Simulation summary

Al₃BiLa₂O₉ (Cmmm) / PBE / cell volume 329.7 Å³ / number of formula units Z 2
Pd2Ag5 (C2/m) / r2SCAN / unit cell volume 231.5 Å³ / number of atoms in the cell 14 / volume per atom 16.54 Å³
C₄H₁₂AuN₂O₆ (C2/c) / r2SCAN+D3(BJ) / unit-cell volume 840.3 Å³ / number of atoms in the cell 100
Zr₂VN₃ (P3̄m1) / PBEsol (remark: doubtful) / cell volume 64.07 Å³ / number of atoms in the cell 6
Cr₂VSi (Fm3̄m) / r2SCAN / conventional cell volume 197.8 Å³ / number of formula units Z 4 / volume per atom 12.36 Å³
WNb₂SiGe₅ (C2) / PET-MAD-S 1.6 (machine-learned potential) / conventional cell volume 278.1 Å³ / number of atoms in the cell 18
KCuHfS3 (Cmcm) / r2SCAN / unit cell volume (Z = 4) 512.2 Å³
In₁₃Ni₆Li (I4̄m2) / r2SCAN / cell volume (Z = 2) 767.2 Å³
RuK₂O₂F (P3̄m1) / BEEF-vdW / cell volume (Z = 1) 89.50 Å³ / volume per atom 14.92 Å³
InBr (Cmcm) / r2SCAN+D4 / unit cell volume 253.7 Å³ / number of atoms in the cell 8
CaBi2Se4 (R-3m) / r2SCAN+rVV10 / unit cell volume (hexagonal axes) 594.3 Å³ / number of atoms in the cell 21 / volume per atom 28.30 Å³
NbTc (Fd-3m) / r2SCAN / cell volume V 254.6 Å³ / number of atoms in the cell 16
Ba₂Ca₂Zn₂AsPBi₂ (Cm) / MACE-MPA-0+D3(BJ) (machine-learned potential) / volume of the unit cell 570.0 Å³ / number of formula units Z 2 / volume per atom 28.50 Å³
CuBa₂O₄ (I4/mmm) / r2SCAN / unit cell volume 207.5 Å³ / number of atoms in the cell 14
rhombohedral perovskite AlBiO₃ / PBE / unit-cell volume (hexagonal axes) 343.5 Å³ / number of formula units Z 6
Al₄GaScN₆ (Cm) / PET-MAD-S 1.6 (machine-learned potential) / unit cell volume 268.9 Å³ / number of atoms in the cell 24
Sr2Y2AgAuSe6 (Amm2) / r2SCAN / unit cell volume (Z = 2) 615.6 Å³ / volume per atom 25.65 Å³
Ba₂SiO₂S₂ (P2₁/m) / MACE-MPA-0+D3(BJ) (machine-learned potential) / volume of the unit cell (Z = 2) 307.8 Å³ / volume per atom 21.98 Å³
Cu₂SrBaO₄ (P4/mmm) / r2SCAN+U / unit cell volume 113.1 Å³ / number of atoms in the cell 8 / volume per atom 14.14 Å³
Ag2ZnZrTe4 (I-4) / r2SCAN / unit cell volume (16 atoms) 516.4 Å³ / volume per atom 32.28 Å³
PbBi2ZrO6 (R3) / MACE-MPA-0+D3(BJ) (machine-learned potential) / volume of the unit cell (hexagonal axes) 480.2 Å³ / number of formula units Z 3
TaI₂Br₅ (I4mm) / r2SCAN+rVV10 / conventional cell volume (Z = 2) 602.4 Å³
CsMnPuI6 (P312) / r2SCAN+U+rVV10 / volume of the unit cell (9 atoms) 438.2 Å³
GaAlCu₂Se₄ (I4̄) / r2SCAN / unit cell volume 347.6 Å³ / number of formula units Z 2